Al₂GeTe [#122] / HSE06 hybrid DFT / volume of the conventional unit cell: 428.8 Å³ / number of formula units Z: 4 / volume per atom: 26.80 Å³
Sr₂Pd₂FeRuGe₄ [#21] / optB86b-vdW / unit cell volume (20 atoms): 380.0 Å³
Ho3Ir2Ge3 [Cmcm] / r2SCAN meta-GGA / cell volume: 631.0 Å³ / number of atoms in the cell: 32
MgRh₂Al [#225] / r2SCAN meta-GGA / volume of the conventional unit cell (Z = 4): 220.6 Å³
LaNi₄Al [#65] / r2SCAN meta-GGA / unit cell volume (12 atoms): 175.5 Å³
CuRuO4 [Cmmm] / r2SCAN meta-GGA / cell volume V: 120.7 Å³ / number of atoms in the cell: 12 / volume per atom: 10.06 Å³
TlInPBi [#9] / DFT (PBEsol) / unit cell volume: 511.6 Å³ / number of formula units Z: 4 / volume per atom: 31.98 Å³
Mg₃SnPb₂As₃Sb₃ [#8] / SG4 / volume of the conventional unit cell (24 atoms): 743.4 Å³ / volume per atom: 30.98 Å³
Ni₄AgPdSn₈ [#12] / HSE06 hybrid DFT / volume of the conventional unit cell (28 atoms): 541.0 Å³ / volume per atom: 19.32 Å³
AuCu3-type uranium trialuminide / r2SCAN0 / cell volume: 78.84 Å³ / number of formula units Z: 1
La₆ZnSn₂ [#189] / r2SCAN meta-GGA / cell volume: 291.4 Å³ / number of formula units Z: 1
CsK3 [Fm-3m] / SevenNet-l3i5 (machine-learned potential) / unit-cell volume: 1508 Å³ / number of formula units Z: 4
MgCu₂SiTe₄ [#121] / r2SCAN meta-GGA / cell volume (Z = 2): 444.5 Å³
ZrSi (zirconium monosilicide) [#63] / DFT (PBE) / unit cell volume: 165.4 Å³ / number of formula units Z: 4
Cd₂HgS₃ [#156] / DFT (PBEsol) / conventional cell volume: 149.5 Å³ / number of atoms in the cell: 6 / volume per atom: 24.92 Å³
B1 tin monocarbide / DFT-LDA / conventional cell volume: 107.2 Å³ / number of atoms in the cell: 8
WRe₉Ru₂Os₃ [#189] / r2SCAN meta-GGA / cell volume (Z = 2): 434.4 Å³ / volume per atom: 14.48 Å³
MgTi₃O₆ [#148] / HSE06 hybrid DFT / volume of the unit cell (hexagonal axes): 321.9 Å³ / number of formula units Z: 3
Sc₃Ti₄N₈ [#166] / r2SCAN meta-GGA / conventional cell volume (hexagonal axes): 482.0 Å³ / number of formula units Z: 3 / volume per atom: 10.71 Å³
delafossite copper indium oxide [#166] / r2SCAN meta-GGA / cell volume V (hexagonal axes, Z = 3): 164.0 Å³
cryolite-type Na3CuF6 [P21/c] / r2SCAN meta-GGA / cell volume V (20 atoms): 238.8 Å³ / volume per atom: 11.94 Å³
Ra₂YPuO₆ [#225] / r2SCAN+U / conventional cell volume: 676.0 Å³ / number of atoms in the cell: 40
Al₃B₂As₅ [#160] / DFT (PBEsol) / conventional cell volume (hexagonal axes): 570.4 Å³ / number of formula units Z: 3 / volume per atom: 19.01 Å³
Y5Ni [C2/m] / r2SCAN meta-GGA / unit cell volume: 345.7 Å³ / number of atoms in the cell: 12
InGaSe3 [R32] / PET-MAD-S 1.6 (machine-learned potential) / unit-cell volume (hexagonal axes, Z = 6): 708.6 Å³
Na₃YH₂O₂ [#166] / r2SCAN meta-GGA / conventional cell volume (hexagonal axes): 338.2 Å³ / number of atoms in the cell: 24 / volume per atom: 14.09 Å³
delafossite AgAlO2 [R-3m] / PBE+D3(BJ) / volume of the conventional unit cell (hexagonal axes, 12 atoms): 133.4 Å³ / volume per atom: 11.12 Å³
La₂InSi [#38] / r2SCAN meta-GGA / conventional cell volume (8 atoms): 236.6 Å³ / volume per atom: 29.58 Å³
HfCoNiSi₂ [#119] / DFT (PBEsol) / volume of the conventional unit cell: 130.8 Å³ / number of atoms in the cell: 10 / volume per atom: 13.08 Å³
GaAl2BSb4 [P3m1] / DFT (PBEsol) / conventional cell volume (Z = 1): 209.7 Å³ / volume per atom: 26.21 Å³
Rb2KDyF6 [P21/c] / r2SCAN meta-GGA / unit cell volume: 394.8 Å³ / number of formula units Z: 2
C4H8N2Se4 [C2/m] / HSE06+D3(BJ) / conventional cell volume: 550.6 Å³ / number of formula units Z: 2